DFT results

Task: estimate the r2SCAN+rVV10 result for tetragonal Nb3B2(110)/fluorite-type PtIn2(110).
Answer: work of separation 3.32 J/m², shortest distance across 2.71 Å and contact potential 0.292 eV

Q: What does r2SCAN with HSE06 band edges give for antisite erbium on the sodium sublattice in monoclinic ErNaO2 in C2/c, no. 15 (4e (0, 0.82, 0.25), under optimal growth conditions for forming this defect)?
A: The formation energy with Fermi level at valence band top (charge +2) is -6.93 eV.

Task: estimate the r2SCAN+SOC result for the (010) surface of ZrMo3C2N2 in C2/m (4.4 Å film) (remark: doubtful: it includes the strain energy of another functional's geometry).
Answer: surface energy 2.70 J/m2

Task: estimate the DFT (r2SCAN) result for the (010) surface of Y5Pd2In4 in Pbam (ending in half a plane of Y over In and Y).
Answer: surface energy 1.21 J/m2

Task: estimate the r2SCAN+rVV10 result for triclinic ZrN2O5 in P-1, no. 2.
Answer: calculated least direct gap 4.07 eV

Q: What does hybrid DFT (HSE06) give for tetragonal Rb2CsAsS4 in I-42m, no. 121?
A: The calculated band gap is 3.27 eV.

Task: estimate the r2SCAN+rVV10 result for monoclinic C2H12CuN8O8 in C2/c, no. 15.
Answer: energy above hull 464 meV/atom, cohesive energy 3.84 eV/atom and density 2.09 g/cm³

Task: estimate the DFT (r2SCAN) result for petedunnite (ZnCaSi2O6).
Answer: energy above hull 10 meV/atom, cohesive energy 5.87 eV/atom and density 3.85 g/cm³

Q: What does HSE06+SOC give for n-type carriers in monoclinic Ti4Y2O11 in C2/c, no. 15 (remark: The electrons are so heavy that they may hop rather than move in bands, which the calculation assumes)?
A: The Seebeck coefficient at 600 K (doping 1e+18 per cm³) is -792 μV/K, the Seebeck coefficient at 600 K (doping 1e+19 per cm³) is -594 μV/K, the Seebeck coefficient at 600 K (doping 1e+20 per cm³) is -395 μV/K and the Seebeck coefficient at 600 K (doping 1e+21 per cm³) is -197 μV/K.

Q: What does r2SCAN+SOC give for p-type carriers in layered antiperovskite Na4OI2 (remark: The holes are so heavy that they may hop rather than move in bands, which the calculation assumes)?
A: The Seebeck coefficient at 900 K (doping 1e+18 per cm³) is 873 μV/K, the Seebeck coefficient at 900 K (doping 1e+19 per cm³) is 675 μV/K, the Seebeck coefficient at 900 K (doping 1e+20 per cm³) is 477 μV/K and the Seebeck coefficient at 900 K (doping 1e+21 per cm³) is 279 μV/K.

Q: What does r2SCAN+U give for cubic Sc2Fe2O7 in Fd-3m, no. 227?
A: The rms displacement along one axis at 298 K (Fe) is 0.060 Å, the rms displacement along one axis at 298 K (Sc) is 0.101 Å and the rms displacement along one axis at 298 K (O) is 0.085 Å.

Q: What does r2SCAN+rVV10 give for orthorhombic Mo3S7 in Cmcm, no. 63?
A: The volume is 20.0 Å³/atom.

Q: What does r2SCAN+rVV10 give for cubic GdLiK2Cl6 in Fm-3m, no. 225?
A: The band centre from the valence band top (filled shells, Cl 3p) is -1.21 eV.

Q: What does DFT (r2SCAN) give for a neutral interstitial carbon atom in orthorhombic PdCa3Ge3 in Cmcm, no. 63 (calculated in a cell of 28 atoms)?
A: The density of states within about 0.4 eV of the Fermi level is 0.296 states/eV per atom.

Q: What does r2SCAN+rVV10 give for tetragonal Bi5Sr8As in I-4, no. 82?
A: The field gradient Vzz (As) is 4.75 ×10²¹ V/m², the field gradient's asymmetry (As) is 0.00, the quadrupole coupling size (As) is 35.7 MHz and the highest NQR line (As) is 17.9 MHz.

Task: estimate the DFT (r2SCAN) result for monoclinic Al11RhCa in C2/m, no. 12.
Answer: elastic constant (C46) -5.7 GPa